crystal	symmetry	theory	remark	result
AgTaO3	Pm-3m	DFT-HSE06	-	volume of the unit cell (Z = 1) 61.97 Å³
Ca3Zn	Pm-3m	r2SCAN+SOC	-	cell volume V 129.8 Å³; number of atoms in the cell 4
Rb$_3$BrI$_2$	P4/mmm	DFT-PBEsol	-	conventional cell volume (Z = 1) 233.1 Å³
CsKAl$_6$O$_4$N$_4$	C222	r2SCAN+rVV10	-	volume of the unit cell 785.3 Å³; number of formula units Z 4
YScIn$_2$N$_4$	R$\bar{3}$m	DFT (LDA)	-	unit cell volume (hexagonal axes) 294.8 Å³; number of atoms in the cell 24; volume per atom 12.28 Å³
GeO$_2$	Pna2$_1$	PBEsol+D3	-	volume of the conventional unit cell (12 atoms) 166.5 Å³; volume per atom 13.88 Å³
TiIr$_2$Al$_5$	I4/mmm	MACE-MPA-0 (machine-learned potential)	-	volume of the unit cell (Z = 2) 240.0 Å³
TaCo	Pm$\bar{3}$m	DFT (LDA)	not the ground state; doubtful	unit cell volume 26.92 Å³; number of atoms in the cell 2
Mg$_2$CuScS$_4$	Amm2	DFT-HSE06	-	volume of the conventional unit cell 354.2 Å³; number of atoms in the cell 16
NaBaAgHfS$_4$	I$\bar{4}$	MACE-MPA-0 (machine-learned potential)	-	volume of the unit cell (Z = 2) 425.4 Å³; volume per atom 26.59 Å³
In2GaBi3	I-4m2	PET-OMat-S (machine-learned potential)	-	volume of the unit cell (Z = 2) 457.9 Å³; volume per atom 38.16 Å³
Er$_2$Ge$_2$O$_7$	C2/m	DFT-r2SCAN	-	cell volume V (22 atoms) 303.6 Å³
CdMgSSe	R3m	DFT-PBEsol	-	unit cell volume (hexagonal axes) 608.4 Å³; number of formula units Z 6
ordered BiSbS$_{1.5}$Te$_{0.75}$Se$_{0.75}$	Pm	PET-OMat-S+D3(BJ) (machine-learned potential)	-	volume of the unit cell 548.7 Å³; number of atoms in the cell 20
zinc-blende BeS	-	WC	-	cell volume 114.1 Å³; number of formula units Z 4; volume per atom 14.27 Å³
ScAgSe$_2$	P2$_1$2$_1$2$_1$	DFT-r2SCAN	-	cell volume 357.2 Å³; number of atoms in the cell 16
Ti$_2$C	P4$_2$/mnm	DFT-PBEsol	-	cell volume 77.21 Å³; number of formula units Z 2
LaGdV2O6	P4/mmm	SevenNet-0 (machine-learned potential)	not the ground state	unit cell volume (Z = 1) 121.7 Å³
Ti2TaCo2Si3	Cmcm	DFT-PBE	-	unit-cell volume 437.8 Å³; number of formula units Z 4
Ti$_4$CdAlC$_2$	P$\bar{6}$m2	DFT-PBEsol	-	unit cell volume 112.6 Å³; number of atoms in the cell 8
PbCrF$_6$	R$\bar{3}$	SevenNet-0 (machine-learned potential)	doubtful: it relaxed to a cell whose proportions differ from the given one's by over 8%	cell volume (hexagonal axes, Z = 3) 431.3 Å³
Bi$_3$TaO$_7$	P$\bar{1}$	DFT-r2SCAN	-	volume of the conventional unit cell 328.7 Å³; number of atoms in the cell 22
Fe2O3	R-3c	MACE-MPA-0 (machine-learned potential)	-	unit-cell volume (hexagonal axes, 30 atoms) 327.2 Å³
Ba2PtAl	R3m	optB86b-vdW	-	unit cell volume (hexagonal axes, Z = 3) 439.1 Å³